DFT results

- γ-Si3N4: r2SCAN+D4 unit cell volume 459.0 Å³, number of atoms in the cell 56